Computed values

Task: estimate the DSH result for CsPbInCl6 (P312) (-1.5% biaxial strain in the (0001) plane).
Answer: computed energy gap 6.33 eV

Task: estimate the HSE06 result for Zn2Sn (Cmcm).
Answer: computed energy gap 0.00 eV

Q: What does MN15-L give for C4H4O2 (P-1) (at 1 GPa)?
A: The computed energy gap is 4.39 eV.

Q: What does r2SCAN+D3(BJ) give for Sn3Zr2SSe9 (P3m1) (-1.5% uniaxial strain along [11-20])?
A: The computed energy gap is 0.45 eV.

Q: What does HSE06 give for ordered Mg0.5Cd0.5O (R3m) (+3.6% biaxial strain in the (0001) plane, other dimensions held)?
A: The computed energy gap is 2.12 eV.

Task: estimate the HSE06 result for Sr2LaAgSe4 (P2/m).
Answer: computed energy gap 1.71 eV

Q: What does HSE06 give for BaSrCd2Hg2 (Imm2)?
A: The computed energy gap is 0.00 eV.

Task: estimate the GW (G₀W₀@r2SCAN) result for Sr3HgGa8(SeO3)16 (P1) (start: r²SCAN).
Answer: computed energy gap 4.87 eV

Q: What does HSE06 give for Ag4Hg2SiGeSe4Te4 (C2)?
A: The computed energy gap is 0.95 eV.

Q: What does r2SCAN give for Pd13Te3 (Fd-3m)?
A: The computed energy gap is 0.00 eV.

Q: What does HSE06 give for Hg3UF6 (P-31m)?
A: The computed energy gap is 0.00 eV.

Task: estimate the GW (G₀W₀@r2SCAN) result for Cs2PbCl6 (Fm-3m).
Answer: computed energy gap 3.58 eV

Q: What does HSE12s give for A15 triniobium tin (-3% biaxial strain in the (110) plane, other dimensions held)?
A: The computed energy gap is 0.00 eV.
Experiment gives unstrained Nb3Sn (A15, Pm-3n) a band gap of 0 eV (a metal, no gap).

Q: What does HSE06 give for Al4NP2Sb (Amm2) (+1.5% shear strain between [010] and [001])?
A: The computed energy gap is 0.00 eV.

Task: estimate the MS-PBEl result for Ca4MgTe3S2 (Imm2).
Answer: computed energy gap 2.17 eV

Q: What does r2SCAN give for InMo2O7F (P2/c)?
A: The computed energy gap is 2.85 eV.

Task: estimate the LDA result for monoclinic ruthenium tetraphosphide.
Answer: computed energy gap 0.62 eV
Experiment gives it a band gap of 0.38 eV (r, CdP4 type, powder, 300 to 500 K, thermal gap, twice the resistivity activation energy, resistivity vs temperature).

Task: estimate the vdW-DF-cx result for Cd2ZnSSe2 (Cmc21) (-1.2% uniaxial strain along [100]).
Answer: computed energy gap 1.01 eV

Q: What does r2SCAN+rVV10 give for PuSbI6 (C2)?
A: The computed energy gap is 1.03 eV.

Q: What does WC give for Li2PtIn (F-43m)?
A: The computed energy gap is 0.00 eV.

Task: estimate the HSE06 result for RbPbClF2 (Cmcm).
Answer: computed energy gap 5.48 eV

Q: What does WC give for aluminum monotelluride (P63/mmc)?
A: The computed energy gap is 0.00 eV.

Task: estimate the HSE06 result for Li6NiBr8 (Fm-3m).
Answer: computed energy gap 3.70 eV

Task: estimate the r2SCAN result for Ca3Ge2Si2 (C2/m).
Answer: computed energy gap 0.00 eV

Task: estimate the HSE06 result for KPb12MoS14 (P1).
Answer: computed energy gap 0.98 eV

Task: estimate the HSE06 result for BiNiPtO6 (P42nm).
Answer: computed energy gap 0.93 eV

Q: What does HSE06 give for MgAs4 (P41212)?
A: The computed energy gap is 1.47 eV.

Q: What does r2SCAN+SOC give for Pd8SbP2 (C2/m)?
A: The computed energy gap is 0.00 eV.

Task: estimate the r2SCAN result for Ba4Bi3F17 (P1).
Answer: computed energy gap 5.55 eV

Q: What does HSE06 give for Tl2CuF8 (C2/m)?
A: The computed energy gap is 2.23 eV.

Task: estimate the HSE06 result for manganese orthosilicate (Fddd).
Answer: computed energy gap 3.61 eV

Task: estimate the HSE06 result for NaCdInF6 (P42nm).
Answer: computed energy gap 6.10 eV